DFT results

According to r²SCANh, HfTaN$_3$ (R-3, #148) has a magnetic moment per formula unit of 0.00 μB.
At the DFT (PBE) level, vacancy-ordered double perovskite rubidium hexachloroplatinate shows a net moment of 0.00 μB/formula unit.
According to DFT (PBE), L12 Ni$_3$Pd (Pm-3m, #221) has a net moment per formula unit of 2.45 μB.
At the r²SCAN+rVV10 level, TiTeSe$_2$O$_8$ (Aem2, #39) shows a total magnetic moment of 0.00 μB per formula unit.
According to DFT (r2SCAN), Co$_2$PdNi$_4$ (R3m, #160) (remark: another spin order may be lower) has a magnetic moment per formula unit of 6.79 μB.
At the WC level, CuMnSb (I-4m2, #119) shows a magnetic moment of 0.00 μB/formula unit.
According to DFT (r2SCAN), NaNi$_4$O$_5$ (C2/m, #12) has a magnetic moment of 0.00 μB/formula unit.
According to r²SCAN+D3(BJ)-ATM, MgMoF6 (C2/m) (remark: other calculations of this phase find no net moment) has a total spin moment of 2.0 μB per formula unit.
According to optB88-vdW, TiAuAg$_2$ (I4/mmm, #139) (remark: another spin order may be lower) has a net moment of 0.65 μB/formula unit.
At the r²SCANh level, Zn3SiSb2Te2 (P-4m2) shows a total magnetic moment of 0.00 μB/formula unit.
According to DFT (r2SCAN), CsNbO$_3$ (Pbcm, #57) has a total spin moment of 0.00 μB/formula unit.
At the DFT (r2SCAN) level, KSrMn$_3$As$_3$ (P4/nmm, #129) shows a magnetic moment of 0.00 μB/formula unit.
According to DFT (r2SCAN), Cu$_2$CdSiSe$_4$ (Pmn2$_1$, #31) has a magnetic moment per formula unit of 0.00 μB.
At the r²SCAN+rVV10 level, SrHfSb2 (R-3m) shows a total magnetic moment per formula unit of 0.00 μB.
At the LDA+U level, BaSrCo$_4$O$_8$ (P-3, #147) shows a magnetic moment per formula unit of 0.04 μB.
According to r²SCAN+rVV10, Rh4CuIn5 (P4/m) has a net magnetic moment of 0.00 μB per formula unit.
According to DFT-LDA, CoNi$_2$Cu (P3m1, #156) (remark: another spin order may be lower) has a magnetic moment of 2.69 μB per formula unit.
At the DFT (r2SCAN) level, ZnZr4Sn3Te4 (P-42m) shows a total spin moment per formula unit of 0.00 μB.
According to MN15-L, VSeBr (P2$_1$/m, #11) (remark: another spin order may be lower) has a total magnetic moment per formula unit of 2.00 μB.
According to DFT (r2SCAN), W$_2$CrN$_3$ (P1, #1) (remark: another spin order may be lower) has a magnetic moment of 2.54 μB/formula unit.
According to r²SCAN+rVV10, MnFePtPd (P4mm, #99) (remark: not the ground state) has a magnetic moment of 7.89 μB/formula unit.
According to r²SCAN+rVV10, BeSO$_4$·4H$_2$O (P-4m2, #115) has a magnetic moment of 0.00 μB/formula unit.
According to DFT (r2SCAN), NaYO$_2$ (R-3m, #166) has a magnetic moment per formula unit of 0.00 μB.
At the hybrid DFT (HSE06) level, Mn4GeC2As (P-6m2) (remark: other calculations of this phase find no net moment) shows a magnetic moment of 14.03 μB per formula unit.